Calculated properties

| formula | space group | functional | remark | net moment per formula unit [μB] |
|---|---|---|---|---|
| Dy(OH)₂Br | #11 | r²SCANh | 4f moments left out | 0.00 |
| P₄O₇Se | #2 | r²SCAN+rVV10 | - | 0.00 |
| Cr₅B₃ | #140 | HSE06+D3 | - | 2.93 |
| CsK₃Bi₃ | #176 | r2SCAN meta-GGA | - | 0.00 |
| NaVO₂ | #12 | vdW-DF | - | 0.00 |
| Co₃PO₇ | #160 | optB88-vdW | not the ground state | 1.67 |
| Fe₄Co | #139 | r2SCAN meta-GGA | - | 12.42 |
| RuAuF₆ | #166 | HISS | another spin order may be lower | 3.00 |